1. cubic perovskite SrFeO3 (space group Pm-3m): r²SCAN min. optical phonon freq. at Γ (imag. as negative) 169.2 cm⁻¹
2. silicon carbide (space group Imm2, No. 44), at p = 10 GPa: PET-MAD-S 1.6 (machine-learned potential) min. optical phonon freq. at Γ (imag. as negative) 282.7 cm⁻¹, lattice thermal conductivity at 300 K, averaged over x, y and z 317.4 W/(m K), isotropic average of the lattice thermal conductivity tensor at 300 K in the absence of isotopic disorder 352.3 W/(m K) [measured: SiC (hexagonal (listed as wurtzite), P63mc) at ambient pressure: thermal conductivity 490 W/(m K)]
3. AuPd₃ (space group I4/mmm, No. 139), at p = 4 GPa: r²SCAN min. optical phonon freq. at Γ (imag. as negative) 126.9 cm⁻¹
4. L10 MnNi: LDA min. optical phonon freq. at Γ (imag. as negative) 264.1 cm⁻¹
5. Ba2Mg (space group I4/mmm): PET-MAD-S 1.6 (machine-learned potential) min. optical phonon freq. at Γ (imag. as negative) 53.75 cm⁻¹
6. MoNiTa₂ (space group P4/mmm, No. 123): r²SCAN min. optical phonon freq. at Γ (imag. as negative) 93.79 cm⁻¹
7. FGaLi₂O₂ (space group P3̄m1, No. 164): PBEsol min. optical phonon freq. at Γ (imag. as negative) 128.9 cm⁻¹, average electronic part of the relative permittivity 3.134, lattice thermal conductivity at 300 K, averaged over x, y and z 7.755 W/(m K), lattice thermal conductivity perpendicular to the c axis at 300 K 9.966 W/(m K), c-axis lattice thermal conductivity at 300 K 3.333 W/(m K), isotropic average of the lattice thermal conductivity tensor at 300 K in the absence of isotopic disorder 7.812 W/(m K)
8. As₂NaNiV (space group I4̄m2, No. 119): r²SCAN min. optical phonon freq. at Γ (imag. as negative) 104.5 cm⁻¹
9. magnesium metavanadate (space group C2/m, No. 12): HSE06 min. optical phonon freq. at Γ (imag. as negative) 85.36 cm⁻¹
10. AgCd2InS4 (space group I-42m), at 6 GPa: PBEsol min. optical phonon freq. at Γ (imag. as negative) 18.37 cm⁻¹
11. γ-P3N5 (space group Imm2): r²SCAN min. optical phonon freq. at Γ (imag. as negative) 252.8 cm⁻¹, lattice thermal conductivity at 300 K, averaged over x, y and z 88.92 W/(m K), isotropic average of the lattice thermal conductivity tensor at 300 K in the absence of isotopic disorder 89.10 W/(m K)
12. AlIn₅N₆ (space group Cmmm, No. 65): HSE06 min. optical phonon freq. at Γ (imag. as negative) -242.7 cm⁻¹